First-principles data

Q: What does rVV10 give for C₁₀H₁₂N₄O₅Se in P1, no. 1?
A: The bulk modulus is 22 GPa.

Task: estimate the MACE-MPA-0 (machine-learned potential) result for Hf₃VNi₄ in P4/mmm, no. 123.
Answer: bulk modulus 142 GPa

Q: What does PET-MAD-S 1.6 (machine-learned potential) give for Hf₄Zr₄C₄N in C2/m, no. 12?
A: The bulk modulus is 140 GPa.

Task: estimate the SevenNet-0 (machine-learned potential) result for Mn₄CoCu₃Zn₈ in Fmmm, no. 69 (remark: doubtful: it relaxed to a cell whose proportions differ from the given one's by over 8%).
Answer: bulk modulus 89 GPa